r2SCAN+rVV10 run on SbSeI (space group P3m1) finished: mass density = 5.53 g/cm3, energy of cohesion = 2.64 eV per atom; vs experimental value: SbSeI (Pnma): density 5.88 g/cm³ (298 K, X-ray)
GGA-PBEsol run on hexagonal tantalum diboride finished: mass density = 12.39 g/cm3, mean nearest-neighbour (NN) spacing = 1.997 Å, a = 3.087 Å, lattice constant c = 3.291 Å, average distance from the Ta site to its 12 nearest neighbors = 2.426 Å; vs experimental value: density 12.6 g/cm³ (298 K), a = 3.09, c = 3.24 Å (C32)
r²SCAN run on LiRhSi (space group P6_3/mmc) finished: mass density = 5.97 g/cm3, energy of cohesion = 4.52 eV per atom, density of states at the Fermi level = 0.44 per eV per atom
r²SCAN run on Cs2NaLaP2 (space group Ibam) finished: mass density = 3.74 g/cm3, E_hull (compound itself excluded from the hull) = -2 meV per atom, energy of cohesion = 3.04 eV per atom
r2SCAN+U+rVV10 run on Ca4CoO5 (space group C2/m) finished: mass density = 3.90 g/cm3, E_hull (compound itself excluded from the hull) = 42 meV per atom
GGA-PBEsol run on Cr3Si-type V3Ge finished: mass density = 7.188 g/cm3, mean nearest-neighbour (NN) spacing = 2.422 Å, a = 4.705 Å, average distance from the Ge site to its 12 nearest neighbors = 2.630 Å; vs experimental value: a = 4.769 Å (beta-W type (A15), X-ray diffraction)
r2SCAN+rVV10 run on NaBeP (space group Pnma) finished: mass density = 2.39 g/cm3, E_hull (compound itself excluded from the hull) = 122 meV per atom, energy of cohesion = 3.32 eV per atom
r2SCAN+U run on Sr8Ni8O23 (space group Pm) finished: mass density = 5.28 g/cm3, E_hull (compound itself excluded from the hull) = 30 meV per atom